DFT results

Crystal; Symmetry; Case; Theory; Remark; Result
Ce3BiO4Cl4; Pmm2; -; r2SCAN+U shifted to the HSE06 gap; -; "static index of refraction (electronic only) 2.00; ε_inf 3.99; n(589 nm) 2.03; birefringence Δn at long wavelengths 0.056; 589 nm birefringence 0.059; Abbe coefficient 40"
Co4AgAl5; P4/mmm; -; r²SCAN; -; enthalpy of formation -0.45 eV atom⁻¹
C12H10Cd2N16; P-1; -; r2SCAN+rVV10; -; "mh* (DOS) 7.5 m_e; effective density of states in the valence band at 300 K 5.2e+20 cm^-3; energy separation between the two highest valence bands 0.10 eV"
CaDy2Ta2WN6; Cmcm; (0 0 1) face; r²SCAN; may be polar; E_surf 3.94 J m⁻²
TlBa2BiS5; Cmc2_1; -; r2SCAN+rVV10 shifted to the HSE06 gap; -; "calculated absorption onset relative to the band gap 0.56 eV; optical absorption edge at 10 μm⁻¹ (direct transitions only) 2.69 eV; direct-transition absorption coefficient α(589 nm) 5.0 per μm; ideal solar cell efficiency for a 0.5 μm thick absorber with direct absorption only 17.4 %"
AgGa5Bi; P4/mmm; -; r²SCAN; -; "lightness (L*) 93; colour parameter a* 0.00; b* (CIELAB color) 0.00; chroma (C*ab) 0.00"
amorphous Bi63Nb25Al12 oxide; -; -; r2SCAN+rVV10; a learned potential made the glass; mass density 7.01 g/cm^3
Cu3TaTe3Se; R3m; holes in the valence band; r2SCAN + SOC; The undoped crystal's own electrons and holes change the coefficient by 10 μV/K or more up to 10¹⁸ per cm³ at 900 K, and the second set's often at heavier doping and lower temperature too. Those values hang on the gap, and on giving electrons and holes the same relaxation time. r2SCAN usually makes a gap too narrow. HSE06 gives these bands a gap of 1.60 eV; "thermoelectric power (TEP) at 900 K with doping of 1e+18 per cubic centimetre 590 μV/K; thermoelectric power (TEP) at 900 K with doping of 1e+19 per cubic centimetre 405 μV/K; thermoelectric power (TEP) at 900 K with doping of 1e+20 per cubic centimetre 234 μV/K; thermoelectric power (TEP) at 900 K with doping of 1e+21 per cubic centimetre 132 μV/K"